Simulation summary

## Ac3FeGa2O9 [P-3m1]
r2SCAN+U results
unit-cell volume: 186.0 Å³
number of atoms in the cell: 15
volume per atom: 12.40 Å³

## tetragonal MgW₂Si₂ [P4/mbm]
HSE06 results
unit-cell volume: 143.9 Å³
number of formula units Z: 2

## cubic BaCl₂
r2SCAN+rVV10 results
unit-cell volume (Z = 4): 387.4 Å³

## rhombohedral CrFe₅Pd [R3m]
r2SCAN results
remark: doubtful
unit-cell volume (hexagonal axes, 21 atoms): 266.9 Å³
volume per atom: 12.71 Å³

## monoclinic TeS [C2]
vdW-DF3-opt1 results
remark: doubtful: it relaxed to a cell whose proportions differ from the given one's by over 8%
unit-cell volume (Z = 6): 321.4 Å³

## CSi3 [P3m1]
GFN1-xTB (tight binding) results
unit-cell volume: 65.15 Å³
number of formula units Z: 1

## monoclinic SrPdMnSiGe [C2]
PET-OMat-S (machine-learned potential) results
unit-cell volume (10 atoms): 184.1 Å³

## Li8NpSe6 [R-3]
r2SCAN results
unit-cell volume (hexagonal axes, 45 atoms): 897.3 Å³

## tetragonal MgSnO₂ [P4mm]
LDA results
unit-cell volume: 66.54 Å³
number of formula units Z: 1

## hexagonal TiRu₃ [P6₃/mmc]
r2SCAN results
unit-cell volume: 111.9 Å³
number of formula units Z: 2
volume per atom: 13.99 Å³

## orthorhombic Cs₂NaGdHF₅ [Amm2]
r2SCAN results
unit-cell volume (80 atoms): 1516 Å³
volume per atom: 18.95 Å³

## orthorhombic PrScO₃
BEEF-vdW results
unit-cell volume: 269.4 Å³
number of formula units Z: 4